formula, space group, functional, plasma frequency [eV], √⟨v_F²⟩ [×10⁵ m/s], resistivity–mean free path product (ρλ) [×10⁻¹⁶ Ω m²], lowest plasma frequency ω_p [eV], ħω_p (max) [eV], best-axis ρλ [×10⁻¹⁶ Ω m²]
Ti4CrSb2, I4/mcm, r2SCAN, 1.46, 2.42, 61.2, 0.88, 2.21, 27.2
orthorhombic ordered Ta₁.₅Nb₁.₅Ir, Pmm2, r2SCAN, 3.97, 5.07, 16.5, 3.93, 4.00, 16.1
tetragonal Ta₄NiGa, P4/mcc, r2SCAN, 2.46, 2.85, 25.2, 2.11, 3.04, 17.7
rhombohedral KAmPo₂, R-3m, r2SCAN+rVV10, 1.90, 2.49, 37.6, 0.13, 2.33, 25.2
monoclinic Y₆Sb₃TeSe₂, C2/m, r2SCAN+rVV10, 3.88, 6.66, 22.7, 3.61, 4.27, 19.5
hexagonal Ni₂NbSb, P6₃/mmc, r2SCAN, 1.84, 2.85, 44.2, 1.56, 1.96, 39.6
rhombohedral Hf₂AsSe₂, R-3m, r2SCAN+rVV10, 3.77, 6.77, 23.8, 1.24, 4.54, 16.5
tetragonal SrPd₂SnP, P4/nmm, r2SCAN, 4.88, 6.02, 12.9, 4.44, 5.09, 12.1
monoclinic CuNiMnTe₃, P2₁/m, r2SCAN+rVV10, 2.78, 4.01, 26.8, 1.76, 3.84, 15.0
IrAuIn3, P2, r2SCAN, 3.64, 5.96, 23.6, 2.79, 4.26, 18.3
orthorhombic TiNbMo₄, Cmmm, r2SCAN, 6.32, 6.70, 8.69, 5.06, 6.88, 7.40
orthorhombic La₄AsP₂, Cmcm, r2SCAN+rVV10, 2.20, 3.33, 35.9, 0.83, 2.74, 24.0
orthorhombic ZrFeAl, Imma, r2SCAN, 3.59, 3.83, 15.5, 2.77, 4.07, 12.5
TlBa2CuO5, P4/mmm, r2SCAN, 2.24, 2.75, 30.0, 0.81, 2.68, 21.3
tetragonal Sr₂LaMn₂O₇, I4mm, r2SCAN+U, 2.74, 6.85, 45.1, 0.41, 3.35, 30.4
Ni2SbTe, P-6m2, r2SCAN, 5.42, 5.75, 10.4, 5.15, 5.55, 10.0